Simulation summary

DFT (r2SCAN) gives orthorhombic ZnBi2B2O7 (space group Pba2) a hydrostatic charge constant (d_h) of 3.9 pC/N, a minimum principal strain per unit electric field along the polar axis of -1.9 pC/N, a maximum shear piezoelectric coefficient of 7.3 pC/N, a highest piezoelectric coupling k² for thickness-shear vibration of 1.6 % and a clamped-film sensing figure of merit of 3.5 GV/m.